| compound | symmetry | case | functional | remark | result |
|---|---|---|---|---|---|
| KLaTe2 | R-3m, no. 166 | F_Te center, under the most favorable growth conditions for the defect | r2SCAN+rVV10 with HSE06 band edges | - | defect formation energy at the valence band maximum (q = +1) -0.73 eV; defect formation energy at the valence band maximum (q = 0) 1.42 eV |
| GdO2 | C2/m, no. 12 | - | r2SCAN | - | average on-site harmonic force constant for gadolinium 230 N/m; average on-site harmonic force constant for oxygen 179 N/m |
| C3H12NNaO8P2 | P-1 | F on O's site, site 2i at 0.36 0.3 0.97 | DD-RSH-CAM | - | E(-1/+1) - E_VBM 5.26 eV; E_CBM - E(-1/+1) 4.10 eV |
| SrGeO2 | Pmmn, no. 59 | - | MACE-MPA-0 (machine-learned potential) | doubtful: it relaxed to a cell whose proportions differ from the given one's by over 8% | ΔH_f -2.22 eV/atom |